DFT results

Compound & Space group & Theory & Electron effective mass [electron masses] \\
\hline
ordered WSe1.5Te0.5 & R3m & DFT-LDA & 0.52 \\
PuPmRb2O6 & Fm-3m & r2SCAN meta-GGA & 11.00 \\
ZnAgLi2F6 & P1 & r2SCAN meta-GGA & 28.00 \\
AlCaRbTe3 & Cmcm & r²SCAN+rVV10 & 0.35 \\